Simulation summary

When tetragonal CsAgTeBr (P4/nmm) is calculated with r²SCAN+rVV10, the conventional cell volume is 285.2 Å³ and the number of formula units Z is 2.
We ran r²SCAN+rVV10 on rhombohedral Hf2PNS (R-3m) and found that its conventional cell volume (hexagonal axes) is 520.5 Å³ and its number of formula units Z is 6.
When trigonal AgPd2AuIn2 (P3m1) is calculated with DFT (PBEsol), the cell volume V is 102.3 Å³ and the number of atoms in the cell is 6.
We ran DFT (r2SCAN) on orthorhombic La2Au5Ge3 (Ibam) and found that its unit cell volume is 850.8 Å³ and its number of atoms in the cell is 40.